First-principles data

Q: What does TM give for TiNbMoCu [F-43m] (+1% biaxial strain in the (001) plane)?
A: The DOS near E_F (about ±0.2 eV) is 1.000 states/eV per atom and the avg. Fermi velocity v_F is 3.288 10⁵ m/s.

Task: estimate the DFT-r2SCAN result for Hf5In3 [Cmmm].
Answer: DOS near E_F (about ±0.2 eV) 0.667 states/eV per atom